Calculations on Hf8C3N4 [C2/m] with r2SCAN meta-GGA yield a bulk modulus of 246 GPa.

With r2SCAN meta-GGA, we obtain for In₄IrBa [Pmma] a bulk modulus of 55 GPa.